Calculated properties

With r²SCAN+rVV10, we obtain for Br$_{4}$ORbV (space group C2, no. 5) an effective mass of electrons at an angle of 6° to the crystallographic c axis of 1.8 m0, an electron mass parallel to the b-axis of 12 m0 and an electron effective mass at 6° from the normal to the bc plane of 14 m0. Calculations on CaLaSb$_{4}$ (space group Cmmm, no. 65) with r²SCAN+rVV10 yield an elastic stiffness C11 of 91.5 GPa, an elastic stiffness C12 of 25.0 GPa, an elastic stiffness C13 of 33.8 GPa, an elastic stiffness C22 of 107 GPa, an elastic stiffness C23 of 30.7 GPa and an elastic stiffness C33 of 93.0 GPa. Calculations on CdCe$_{2}$O$_{2}$Se$_{2}$ (space group P4$_{2}$/nmc, no. 137) with r2SCAN yield a spacing between the uppermost valence band and the next one of like spin of 0.00 eV. Calculations on LiNbO2 (space group P63/mmc) with HSE06 yield a computed band gap E$_{g}$ of 2.4 eV. Calculations on an O$_{22}$Si$_{4}$Sr$_{4}$Ti$_{5}$(20$\bar{1}$) slab (space group C2/m, no. 12) (terminated by a half layer of Ti over 2 O, from the bulk band edges) with HSE06 yield a surface EA of 4.2 eV. Calculations on BaHfOS$_{2}$ (space group P4/mmm, no. 123) with r²SCAN+SOC yield an intrinsic Seebeck coefficient along the a axis at 900 K of -585 uV/K and a Seebeck coefficient S$_{c}$ of the undoped material at 900 K of 342 uV/K. Calculations on Ag2CdSnSe4 (space group I-4) (temperature: 300, bands: hse06, carriers: holes, doping: 19) with AMSET without the carriers' screening of phonons (r²SCAN's bands fitted to HSE06's, with spin-orbit coupling) yield a μ$_{h}$ (AMSET, 300 K) of 47 cm²/Vs, a hole mobility μ$_{h}$ at room temperature along the second-highest-mobility axis (AMSET) of 38 cm²/Vs, a polar optical phonon (POP) fraction of intrinsic hole scattering at room temperature of 91 %, a 1/τ$_{POP}$ (holes, pure crystal, 300 K) of 51.4 per ps, an AMSET carrier mobility at a p-type doping level of 10¹⁹ cm⁻³ and T = 300 K of 31 cm²/Vs and an AMSET-predicted p-type electrical conductivity at a carrier density of 10¹⁹ cm⁻³ and T = 300 K of 50 S/cm. With r2SCAN, we obtain for Ca7CuPt2O12 (space group C2) (at 300 K) a wavenumber below which modes carry 50% of the heat in a polycrystal with 100 nm grains of 70 cm^-1 and a wavenumber below which modes carry 90% of the heat in a polycrystal with 100 nm grains of 221 cm^-1. Calculations on a Mg$_{2}$Pb$_{2}$S$_{5}$Sn(11$\bar{2}$0) slab (space group R3m, no. 160) (3.9 Å film) with HSE06 yield a surface ionisation energy of 5.6 eV. Calculations on interstitial Cu in CuNbO3 (space group P21/c) with r²SCAN with HSE06 band edges yield a zero-phonon energy for electron capture at a centre of charge +2 of 0.95 eV, a relaxation energy E$_{rel}$ (electron capture, initial charge +2) of 0.39 eV, a ⟨ħω⟩ (e⁻ capture, initial q = +2) of 32 meV, an emission peak energy for radiative electron capture in charge state +2 of 0.56 eV and an emission FWHM at room temperature for electron capture in charge state +2 of 0.35 eV. Calculations on Al$_{3}$MnSi$_{2}$Y$_{3}$ (space group P$\bar{6}$2m, no. 189) with r2SCAN yield a computed band gap E$_{g}$ of 0.0 eV. With r²SCAN+rVV10, we obtain for RbSmGeSe4 (space group P212121) an E$_{f}$ of -1.3 eV/atom. Calculations on B$_{9}$Li$_{4}$S$_{9}$ (space group P$\bar{1}$, no. 2) with r²SCAN+SOC yield a spin-splitting energy ΔE (VB) of 0.00 meV, a coefficient α of the SOC-induced valence-band spin splitting of 0.00 eV Å, a conduction band spin-splitting energy of 0.00 meV and a spin-splitting strength α in the conduction band of 0.00 eV Å. Calculations on Ta5AuS (space group F-43m) with r2SCAN yield a root-mean-square displacement of Ta along one axis at 298 K of 0.062 Å, a root-mean-square displacement of Au along one axis at 298 K of 0.066 Å and a root-mean-square displacement of S along one axis at 298 K of 0.075 Å. Calculations on Ru3Al2Si (space group Cmmm) with PBEsol+DMFT yield a computed band gap E$_{g}$ of 0.0 eV. With PBEsol+DMFT, we obtain for a P atom occupying a N lattice site (next to 6 Ta) in CN$_{2}$NbTa$_{2}$ (space group P3m1, no. 156) (1 in 8) a maximum dynamically screened moment of a d shell in the paramagnetic state of 0.115 Bohr magnetons and a maximum short-time (τ = 0) d-shell moment of 1.624 Bohr magnetons. With r2SCAN, we obtain for Ba3La3Cu6O14 (space group Fmm2) a DOS(E$_{F}$) of 0.060 per eV per atom. With r²SCAN+rVV10, we obtain for Cl$_{2}$Hg$_{3}$O (space group P$\bar{1}$, no. 2) an energy spacing of the two uppermost valence bands of 0.24 eV. Calculations on C13H20Br2N4Ni (space group P-1) with HSE06 yield a computed lowest direct bandgap of 3.56 eV. Calculations on C$_{16}$H$_{12}$CuN$_{8}$ (space group C2/c, no. 15) with r²SCAN+rVV10 yield an elastic stiffness C46 of 1.7 GPa. With r²SCAN+rVV10, we obtain for the (11-1) surface of CuC2NH2Br (space group P-1) (ending in Cu over NH, from the bulk band edges) a surface EA of 4.0 eV. With r2SCAN, we obtain for Ag$_{4}$Pd$_{3}$Sc$_{2}$ (space group C2/m, no. 12) an intensity reflection coefficient at 450 nm of 47 %, an intensity reflection coefficient at 550 nm of 45 %, an intensity reflection coefficient at 633 nm of 46 % and an intensity reflection coefficient at 650 nm of 45 %. With r2SCAN, we obtain for Hf$_{6}$PtSe$_{2}$ (space group P$\bar{6}$2m, no. 189) a shear modulus of 61.6 GPa, an elastic modulus of 161 GPa, a Poisson's coefficient ν of 0.31, a ρ of 13.5 g/cm3, a bulk modulus −V(∂P/∂V) of 141 GPa and a universal elastic anisotropy index of 0.13. With r2SCAN, we obtain for Ca2VN3 (space group Cmc21) a B/G ratio of 2.45, a longitudinal sound velocity of 7.28 km/s, a shear-wave speed c$_{s}$ of 3.74 km/s, an average elastic wave velocity v$_{m}$ of 4.19 km/s, a T$_{D}$ of 505 K and a κ$_{L}$,min of 1.3 W/(m K).